First-principles data

## CaCuSF (space group P4/nmm), S vacancy
HSE results
double acceptor level (−/2−) above E<sub>v</sub>: 2.83 eV
double acceptor level (−/2−) below E<sub>c</sub>: 0.06 eV

## LaAu5F8 (space group I-4m2), on the lattice of LaAg5F8
GGA-PBEsol results
wavenumber of the lowest-lying optical phonon at the Brillouin zone centre (negative if imaginary): -135.2 cm⁻¹

## MnCo<sub>4</sub>Al<sub>2</sub>In (space group Pmmm, No. 47)
HSE results
remark: doubtful
wavenumber of the lowest-lying optical phonon at the Brillouin zone centre (negative if imaginary): -446.4 cm⁻¹

## Hf<sub>2</sub>ZrNi<sub>2</sub>Pd<sub>2</sub>Sb<sub>4</sub> (space group Pm, No. 6)
r²SCAN results
mean atomic volume: 19.8 Å³/atom

## TaVFe<sub>2</sub>Sb<sub>2</sub> (space group Pm, No. 6)
r²SCAN results
E<sub>form</sub>: -0.14 eV/atom

## Si<sub>3</sub>Ge (112) [diamond structure (110)]/Ge (110)
r2SCAN+rVV10 with HSE06 band edges results
valence-band offset (Si<sub>3</sub>Ge minus Ge): -0.673 eV
conduction-band offset (Si<sub>3</sub>Ge minus Ge): -0.519 eV

## Al<sub>2</sub>SbP (space group I-42d, No. 122)
r2SCAN+rVV10 and r2SCAN results
peak electromechanical coupling k² of the shear thickness mode: 0.0 %
highest transverse thin-film piezoelectric coefficient e<sub>31</sub>,f: 0.05 C/m2
maximum harvesting FOM (e<sub>31</sub>,f)²/(ε_0ε_r): 0 GPa

## Ga<sub>3</sub>AlP<sub>4</sub> (space group P-43m, No. 215), P<sub>Al</sub> defect
r2SCAN with HSE06 band edges results
N<sub>unpaired</sub> (q = +2): 0.00
N<sub>unpaired</sub> (q = +1): 1
N<sub>unpaired</sub> (q = 0): 0.00
N<sub>unpaired</sub> (q = -1): 1

## Sc<sub>3</sub>Pd<sub>2</sub>Zn (space group P4/mmm, No. 123)
HSE results
wavenumber of the lowest-lying optical phonon at the Brillouin zone centre (negative if imaginary): 86.10 cm⁻¹

## Na<sub>2</sub>TaBiO<sub>6</sub> (space group R3, No. 146), under biaxial strain of -0.8% in the (10-10) plane
r²SCAN results
mean atomic volume: 12.3 Å³/atom

## L12 Mn3Sb (space group Pm-3m)
r²SCAN results
reflectivity (450 nm): 47 %
reflectivity (550 nm): 45 %
reflectivity (633 nm): 47 %
reflectivity (650 nm): 47 %

## SrCa3Pb2Sn2Po6Te2 (space group Fmmm)
r2SCAN+rVV10 results
density: 7.04 g cm⁻³
energy above the lowest-energy combination of other phases: 30 meV/atom
atomisation energy per atom: 3.58 eV/atom